Formula; Symmetry; Functional; Result
Br2H4Lu3; P-3m1; r2SCAN+rVV10; "optical transmission window width above the lowest-energy plasmon 0.00 eV; hyperbolic window width ΔE 0.51 eV; metric chroma (C*) 12; CIELAB L* 67; a* (+ red, − green) -3; CIELAB b* 11"
barium platinum antimonide (BaPtSb); P-6m2; r2SCAN+rVV10; "optical transmission window width above the lowest-energy plasmon 0.00 eV; hyperbolic window width ΔE 0.32 eV; metric chroma (C*) 15; CIELAB L* 76; a* (+ red, − green) -3; CIELAB b* 15"
lithium copper chloride (Li9Cu4Cl7); Cmmm; DFT (r2SCAN); "optical transmission window width above the lowest-energy plasmon 0.00 eV; hyperbolic window width ΔE 1.44 eV; metric chroma (C*) 17; CIELAB L* 67; a* (+ red, − green) -3; CIELAB b* 17"
CsCuICl2; I4/mcm; r2SCAN+rVV10; "optical transmission window width above the lowest-energy plasmon 0.20 eV; hyperbolic window width ΔE 1.71 eV; metric chroma (C*) 29; CIELAB L* 40; a* (+ red, − green) 29; CIELAB b* 1"
Cl2O5Os2; I4/mmm; DFT (r2SCAN); "optical transmission window width above the lowest-energy plasmon 0.02 eV; hyperbolic window width ΔE 0.52 eV; metric chroma (C*) 21; CIELAB L* 64; a* (+ red, − green) -15; CIELAB b* 15"
3R-Se2Ta; -; r2SCAN+rVV10; "optical transmission window width above the lowest-energy plasmon 0.54 eV; hyperbolic window width ΔE 0.24 eV; metric chroma (C*) 4; CIELAB L* 62; a* (+ red, − green) 1; CIELAB b* -4"
Ba2PdTe4; Immm; r2SCAN+rVV10; "optical transmission window width above the lowest-energy plasmon 0.00 eV; hyperbolic window width ΔE 1.56 eV; metric chroma (C*) 28; CIELAB L* 68; a* (+ red, − green) 15; CIELAB b* 24"
indium zirconium sulfide (InZrS2); R-3m; DFT (r2SCAN); "optical transmission window width above the lowest-energy plasmon 0.00 eV; hyperbolic window width ΔE 0.77 eV; metric chroma (C*) 21; CIELAB L* 59; a* (+ red, − green) -9; CIELAB b* -19"
lithium copper sulfide (Li3Cu4S4); P2/m; r2SCAN+rVV10; "optical transmission window width above the lowest-energy plasmon 0.00 eV; hyperbolic window width ΔE 0.92 eV; metric chroma (C*) 5; CIELAB L* 54; a* (+ red, − green) -4; CIELAB b* -3"
calcium palladium arsenide (CaPdAs); Pnma; DFT (r2SCAN); "optical transmission window width above the lowest-energy plasmon 0.00 eV; hyperbolic window width ΔE 0.00 eV; metric chroma (C*) 16; CIELAB L* 56; a* (+ red, − green) -3; CIELAB b* -16"
lithium platinum nitride (Li2PtN); P6/mmm; r2SCAN+rVV10; "optical transmission window width above the lowest-energy plasmon 0.25 eV; hyperbolic window width ΔE 2.37 eV; metric chroma (C*) 1; CIELAB L* 74; a* (+ red, − green) 1; CIELAB b* -1"
HfTiCCl2; P3m1; r2SCAN+rVV10; "optical transmission window width above the lowest-energy plasmon 0.00 eV; hyperbolic window width ΔE 1.04 eV; metric chroma (C*) 17; CIELAB L* 58; a* (+ red, − green) 16; CIELAB b* 6"
lithium palladium zinc silicide (Li3Pd2ZnSi2); R3m; DFT (r2SCAN); "optical transmission window width above the lowest-energy plasmon 0.00 eV; hyperbolic window width ΔE 0.00 eV; metric chroma (C*) 44; CIELAB L* 79; a* (+ red, − green) 22; CIELAB b* 38"
CuSSe; Pca21; DFT (r2SCAN); "optical transmission window width above the lowest-energy plasmon 0.00 eV; hyperbolic window width ΔE 0.00 eV; metric chroma (C*) 21; CIELAB L* 56; a* (+ red, − green) -10; CIELAB b* -18"
Pt2GaAl3 intermetallic; Pn-3m; r2SCAN+rVV10; "optical transmission window width above the lowest-energy plasmon 0.00 eV; hyperbolic window width ΔE 0.00 eV; metric chroma (C*) 24; CIELAB L* 93; a* (+ red, − green) -7; CIELAB b* 23"
ClSZr; Cmcm; r2SCAN+rVV10; "optical transmission window width above the lowest-energy plasmon 0.50 eV; hyperbolic window width ΔE 2.06 eV; metric chroma (C*) 27; CIELAB L* 65; a* (+ red, − green) 2; CIELAB b* 27"
Ba2LuIrO6; Fm-3m; DFT (r2SCAN); "optical transmission window width above the lowest-energy plasmon 1.13 eV; hyperbolic window width ΔE 0.00 eV; metric chroma (C*) 10; CIELAB L* 54; a* (+ red, − green) -10; CIELAB b* -2"
LuCCl; C2/m; r2SCAN+rVV10; "optical transmission window width above the lowest-energy plasmon 0.21 eV; hyperbolic window width ΔE 2.40 eV; metric chroma (C*) 19; CIELAB L* 66; a* (+ red, − green) -5; CIELAB b* 19"
calcium phosphide (Ca9P); P-3m1; DFT (r2SCAN); "optical transmission window width above the lowest-energy plasmon 0.00 eV; hyperbolic window width ΔE 0.00 eV; metric chroma (C*) 14; CIELAB L* 78; a* (+ red, − green) 0.00; CIELAB b* 14"
LiPd3Al6 intermetallic; P-3m1; DFT (r2SCAN); "optical transmission window width above the lowest-energy plasmon 0.00 eV; hyperbolic window width ΔE 0.00 eV; metric chroma (C*) 56; CIELAB L* 89; a* (+ red, − green) 0.00; CIELAB b* 56"
barium copper germanide (BaCuGe); P63/mmc; r2SCAN+rVV10; "optical transmission window width above the lowest-energy plasmon 0.00 eV; hyperbolic window width ΔE 0.15 eV; metric chroma (C*) 33; CIELAB L* 81; a* (+ red, − green) -8; CIELAB b* 32"
magnesium gold germanide (MgAuGe); F-43m; DFT (r2SCAN); "optical transmission window width above the lowest-energy plasmon 0.00 eV; hyperbolic window width ΔE 0.00 eV; metric chroma (C*) 32; CIELAB L* 68; a* (+ red, − green) 29; CIELAB b* 12"
AuF6Hg2Sb; P-31m; r2SCAN+rVV10; "optical transmission window width above the lowest-energy plasmon 0.00 eV; hyperbolic window width ΔE 2.66 eV; metric chroma (C*) 14; CIELAB L* 82; a* (+ red, − green) 1; CIELAB b* 14"
lithium molybdenum oxide (LiMoO3); Imm2; DFT (r2SCAN); "optical transmission window width above the lowest-energy plasmon 1.34 eV; hyperbolic window width ΔE 0.00 eV; CIELAB L* 45; minimum plasma energy over polarizations 4.72 eV; solar absorption efficiency of a flat surface 40 %; −Re(ε)/Im(ε) at a wavelength of 633 nm 2.18"
lithium germanide (Li3Ge); Fm-3m; DFT (r2SCAN); "optical transmission window width above the lowest-energy plasmon 0.91 eV; hyperbolic window width ΔE 0.00 eV; metric chroma (C*) 69; CIELAB L* 73; a* (+ red, − green) 33; CIELAB b* 61"
NO3ReSr2; Immm; DFT (r2SCAN); "optical transmission window width above the lowest-energy plasmon 0.20 eV; hyperbolic window width ΔE 1.84 eV; metric chroma (C*) 50; CIELAB L* 54; a* (+ red, − green) 49; CIELAB b* 12"
Li2Ag2Al; R-3m; DFT (r2SCAN); "optical transmission window width above the lowest-energy plasmon 0.00 eV; hyperbolic window width ΔE 0.00 eV; metric chroma (C*) 7; CIELAB L* 93; a* (+ red, − green) -3; CIELAB b* 6"
barium aluminum germanide (Ba3Al2Ge2); Immm; DFT (r2SCAN); "optical transmission window width above the lowest-energy plasmon 0.00 eV; hyperbolic window width ΔE 0.26 eV; metric chroma (C*) 5; CIELAB L* 70; a* (+ red, − green) 2; CIELAB b* -4"
NaPo3Sr; Cmcm; r2SCAN+rVV10; "optical transmission window width above the lowest-energy plasmon 0.00 eV; hyperbolic window width ΔE 2.16 eV; metric chroma (C*) 46; CIELAB L* 80; a* (+ red, − green) -3; CIELAB b* 46"
K2Ag2BH4; R3m; r2SCAN+rVV10; "optical transmission window width above the lowest-energy plasmon 0.15 eV; hyperbolic window width ΔE 0.84 eV; metric chroma (C*) 7; CIELAB L* 71; a* (+ red, − green) 0.00; CIELAB b* 7"
scandium chloride (ScCl2); P-3m1; r2SCAN+rVV10; "optical transmission window width above the lowest-energy plasmon 3.03 eV; hyperbolic window width ΔE 1.90 eV; metric chroma (C*) 65; CIELAB L* 62; a* (+ red, − green) 20; CIELAB b* 62"
beta-Cl3Ti; P63/mcm; DFT (r2SCAN); "optical transmission window width above the lowest-energy plasmon 1.80 eV; hyperbolic window width ΔE 1.43 eV; metric chroma (C*) 6; CIELAB L* 38; a* (+ red, − green) 0.00; CIELAB b* -6"